1. R-3m As(0001) deposited on P-4m2 AlGaAs2(100) [zincblende (110)]: r2SCAN+rVV10 (remark: this method failed a lab check: work of separation) interfacial work of separation 0.36 J/m^2
2. Fm-3m ScSe(100) on Fm-3m ScAs(100): r2SCAN+rVV10 interfacial work of separation 1.73 J/m^2, shortest interatomic distance across the interface 2.67 Å, contact potential difference Φ(film) − Φ(substrate) -1.36 eV
3. C2/c CaAl4O7(100) deposited on Fm-3m K2Pt(111): r2SCAN+rVV10 interfacial work of separation 0.808 J/m^2, shortest interatomic distance across the interface 2.56 Å, dipole potential step across the interface 0.862 eV
4. Fm-3m Rh(111) deposited on P-62m CaAgP(10-10): r2SCAN+rVV10 (remark: this method failed a lab check: work of separation) interfacial work of separation 3.14 J/m^2
5. P6_3/mmc LiO(0001) deposited on P4_2/mnm MgF2(101): r2SCAN+rVV10 interfacial work of separation 0.54 J/m^2, shortest interatomic distance across the interface 1.82 Å, dipole potential step across the interface -2.09 eV
6. P4_2/mnm IrO2(100) deposited on P4_2/mnm ZnSb2O6(100): r2SCAN+rVV10 (remark: this method failed a lab check: work of separation) interfacial work of separation 3.87 J/m^2
7. P-3m1 MgCl2(0001) deposited on P-3m1 PtS2(0001): r2SCAN+rVV10 interfacial work of separation 0.252 J/m^2, shortest interatomic distance across the interface 3.63 Å, dipole potential step across the interface -0.159 eV
8. I4_1/a SrZnF4(001) deposited on P6_3mc ZnO(11-20): r2SCAN+rVV10 interfacial work of separation 1.53 J/m^2, shortest interatomic distance across the interface 1.97 Å, dipole potential step across the interface 0.400 eV
9. F-43m GaP(110) deposited on Pm-3m SrTiO3(100), coincidence cell 4: r2SCAN+rVV10 interfacial work of separation 0.663 J/m^2, shortest interatomic distance across the interface 1.86 Å, dipole potential step across the interface 1.22 eV
10. I4_1/amd LuPO4(110) deposited on Fm-3m SrS(100): r2SCAN+rVV10 interfacial work of separation 0.568 J/m^2, shortest interatomic distance across the interface 2.42 Å, dipole potential step across the interface 0.907 eV
11. Pnnm RuP2(101) deposited on C2/m Ga2O3(100), coincidence cell 2: r2SCAN+rVV10 interfacial work of separation 0.771 J/m^2, shortest interatomic distance across the interface 2.53 Å, dipole potential step across the interface 0.480 eV
12. C2/c Bi2Ti4O11(100) deposited on R-3m Bi2Te2S(0001): r2SCAN+rVV10 interfacial work of separation 0.17 J/m^2, shortest interatomic distance across the interface 3.19 Å, dipole potential step across the interface 0.22 eV
13. F-43m CdTe(110) deposited on P-4m2 AlInAs2(112) [zincblende (110)]: r2SCAN+rVV10 interfacial work of separation 0.46 J/m^2, shortest interatomic distance across the interface 2.62 Å, dipole potential step across the interface -0.08 eV
14. Cmcm NbB(001) deposited on P6_3/mmc MoSe2(0001): r2SCAN+rVV10 (remark: this method failed a lab check: work of separation) interfacial work of separation 1.04 J/m^2
15. P6/mmm YbSi2(11-21) deposited on P6_3/mmc Cd(10-10), coincidence cell 2: r2SCAN+rVV10 interfacial work of separation 1.24 J/m^2, shortest interatomic distance across the interface 2.70 Å, contact potential difference Φ(film) − Φ(substrate) -1.16 eV
16. Pm-3m Sr3SnO(100) deposited on Pm-3m ScPt3(100): r2SCAN+rVV10 interfacial work of separation 2.46 J/m^2, shortest interatomic distance across the interface 2.90 Å, contact potential difference Φ(film) − Φ(substrate) -2.25 eV
17. Fm-3m NbN(100) on I4/mmm Pt2Si(100): r2SCAN+rVV10 interfacial work of separation 2.11 J/m^2, shortest interatomic distance across the interface 2.55 Å, contact potential difference Φ(film) − Φ(substrate) -2.22 eV
18. P6_3/mmc Zr(10-10) deposited on I4/mmm Ba4As2O(001): r2SCAN+rVV10 (remark: this method failed a lab check: work of separation) interfacial work of separation 1.64 J/m^2
19. Sn(100) on TaSi2(10−11) (C40 structure): r2SCAN+rVV10 interfacial work of separation 1.73 J/m^2, work of adhesion Wad (at most 2γ_metal) 1.19 J/m^2, Young–Dupré contact angle 0 deg, vertical distance across the interface 1.77 Å
20. I4/mmm In(110) deposited on I-42d MgSiAs2(101), coincidence cell 2: r2SCAN+rVV10 (remark: this method failed a lab check: work of separation) interfacial work of separation 0.982 J/m^2
21. Tl(0001) on Li-ended LiAlO2(101) (γ-LiAlO2 structure): r2SCAN+rVV10 (remark: this method failed a lab check: a work of adhesion's change between two substrates) interfacial work of separation 0.38 J/m^2, work of adhesion Wad (at most 2γ_metal) 0.38 J/m^2, Young–Dupré contact angle 101 deg
22. Fddd RuAl2(101) deposited on C2/m As2Te3(100): r2SCAN+rVV10 interfacial work of separation 1.39 J/m^2, shortest interatomic distance across the interface 2.42 Å, dipole potential step across the interface 0.327 eV
23. Pnma CaSnO3(010) deposited on Pnma CaTiO3(010): r2SCAN+rVV10 interfacial work of separation 3.11 J/m^2, shortest interatomic distance across the interface 1.95 Å, dipole potential step across the interface -2.35 eV
24. R-3m Y2C(0001) on P63/mmc Ti2AlC(0001), fit 2: r2SCAN+rVV10 interfacial work of separation 2.87 J/m^2, shortest interatomic distance across the interface 3.11 Å, contact potential difference Φ(film) − Φ(substrate) -0.880 eV